Q: What does PET-MAD-S 1.6 (machine-learned potential) give for Sn2SiC (P3m1)?
A: The lowest optical phonon at the zone centre (negative if imaginary) is 20.58 cm⁻¹.